Calculations on Ba<sub>2</sub>SrGa<sub>2</sub> intermetallic in Immm, No. 71 with r²SCAN yield an unscreened Drude plasma energy of 2.24 eV, a minimum Drude plasma frequency over polarization directions of 2.14 eV, a ħω of the lowest plasmon of 9.29 eV, a plasmonic figure of merit −ε′/ε″ at 633 nm of 0.05, a total solar absorptance of an opaque surface of 51 % and a daylight transmission at 10 nm thickness of 37 %.

Calculations on Pd<sub>2</sub>Zn<sub>3</sub>Al<sub>2</sub> intermetallic in C2/m, No. 12 with r²SCAN yield an unscreened Drude plasma energy of 6.02 eV, a minimum Drude plasma frequency over polarization directions of 4.83 eV, a ħω of the lowest plasmon of 15.93 eV, a plasmonic figure of merit −ε′/ε″ at 633 nm of 0.27, a total solar absorptance of an opaque surface of 36 % and a daylight transmission at 10 nm thickness of 22 %.